## orthorhombic YIrSi2 [Cmcm]
r2SCAN meta-GGA results
elastic constant C11: 175 GPa
elastic constant C12: 100 GPa
elastic constant C13: 103 GPa
elastic constant C22: 243 GPa
elastic constant C23: 141 GPa
elastic constant C33: 195 GPa

## tetragonal Ga2AlSb3 [I-4m2]
r2SCAN and r2SCAN+rVV10 results
remark: signs depend on the cell's orientation
Pockels tensor component r13 (electronic part): -4.52 pm/V
Pockels tensor component r51 (electronic part): -4.53 pm/V

## trigonal BiMgIO6 [P312], at 600 K
r2SCAN meta-GGA results
median mean free path of heat carriers: 9.4 nm
median phonon group velocity (heat-carrying modes): 2.4 km/s
median lifetime of heat-carrying phonons: 3.8 ps

## Cd4HgSe2Te3 [R3m]
vdW-DF results
enthalpy of formation: -0.44 eV atom⁻¹

## tetragonal HoFeSi [P4/nmm]
r2SCAN meta-GGA results
bulk resistivity times mean free path along the axis where the product is largest: 60.8 ×10⁻¹⁶ Ω m²
transport spin polarization: 50 %

## Mg3Au5 [P4/mmm]
r2SCAN meta-GGA results
unscreened Drude ħω_p: 7.32 eV
−ε1/ε2 at 633 nm: 2.0
solar absorptance of an opaque sample: 20 %
visible light transmittance of a 10 nm film: 37 %
width of the photon-energy range with hyperbolic dispersion: 0.00 eV
mean imaginary part of the interband dielectric function from 800 to 2500 nm: 38

## Zr5FeSb3 [P63/mcm]
r2SCAN meta-GGA results
cell volume per atom: 20.9 Å^3/atom

## tetragonal ordered CuS0.25Te0.75 [P4mm], on the lattice of Fe4STe3
rev-vdW-DF2 results
near-Fermi-level density of states (DOS, window half-width ≈ 0.2 eV): 0.548 states/eV per atom

## monoclinic Sr2PtRuO6 [C2/m]
r2SCAN meta-GGA results
plasma frequency ωp: 0.63 eV
Fermi velocity vF (rms): 1.48 ×10⁵ m/s
ρλ: 225 ×10⁻¹⁶ Ω m²
smallest intraband plasma frequency: 0.17 eV
plasma frequency along the direction where it is highest: 0.77 eV
ρ × λ (best axis): 128 ×10⁻¹⁶ Ω m²

## tetragonal Fe4Al3 [I4/mmm]
PET-OMat-S (machine-learned potential) results
bulk modulus K: 118 GPa

## Zn24Ga24AsO24N23 [Cm]
r2SCAN meta-GGA results
net magnetization: 0.00 Bohr magnetons per atom

## monoclinic Zn3Mo2O9 [P2_1/m], Ce-for-Zn substitution, site 2a at 0 0 0
r2SCAN with HSE06 band edges results
zero-phonon line for electron capture in charge state +2: 2.32 eV

## MnP-type RhAs
r2SCAN meta-GGA results
root-mean-square displacement of Rh along one axis at 0 K: 0.037 Å
root-mean-square displacement of As along one axis at 0 K: 0.037 Å

## monoclinic Rb2FeI4 [P2_1]
r2SCAN+U+rVV10 results
effective hole mass parallel to b: 3.1 m₀
hole eff. mass (a direction): 3.1 m₀

## monoclinic Ca3Cu2Au4 [C2/m]
r2SCAN meta-GGA results
principal component of the electric field gradient at the copper site: 2.36 ×10²¹ V/m²
ηQ(Cu): 0.62
magnitude of the Cu quadrupole coupling constant: 12.6 MHz
highest pure quadrupole resonance frequency of copper: 6.67 MHz

## rhombohedral Ba12Ag6Au [R-3]
r2SCAN meta-GGA results
E_hull: 65 meV/atom
atomisation energy per atom: 2.57 eV atom⁻¹
ρ: 4.64 g/cm³
formation energy per atom including spin-orbit coupling: -0.196 eV atom⁻¹

## orthorhombic RhIr2Zn8 [Immm]
r2SCAN meta-GGA results
cell volume per atom: 14.1 Å^3/atom

## spinel Sn3N4, Fe-for-Sn substitution, site 16d at 0.5 0.5 0.5, in equilibrium with the phases into which the crystal would decompose
r2SCAN with HSE06 band edges results
remark: further charges may be stable
formation energy at the VBM for charge state +1: 0.49 eV
formation energy at the VBM for charge state 0: 1.35 eV
formation energy at the VBM for charge state -1: 3.24 eV

## tetragonal LiCl(001) slab [P4_2/mnm], 11.8 Å film
HSE06 hybrid DFT results
E_surf: 0.24 J/m2

## tetragonal Ca5AgAl2 [I4/mcm]
r2SCAN meta-GGA results
average Bader charge of Ca: 1.26 e
average Bader charge of Ag: -2.15 e
average Bader charge of Al: -2.07 e

## Ba4Lu6O13 [Iba2]
r2SCAN meta-GGA results
effective mass of electrons along the crystallographic c axis: 0.45 m₀
electron effective mass along a: 0.50 m₀
electron mass parallel to the b-axis: 0.64 m₀

## tetragonal Nb4Rh5Bi5 [I-4]
r2SCAN meta-GGA results
cell volume per atom: 21.9 Å^3/atom

## CsFe2Se3 [Cmcm], (010) surface, ending in Cs over Se, from the bulk band edges
HSE06 hybrid DFT results
CBM depth below vacuum: 3.11 eV

## monoclinic C7H5NO5Pb [P2_1/c]
r2SCAN+rVV10 results
E_hull: 155 meV/atom
atomisation energy per atom: 5.25 eV atom⁻¹
ρ: 3.34 g/cm³
formation energy per atom including spin-orbit coupling: -0.613 eV atom⁻¹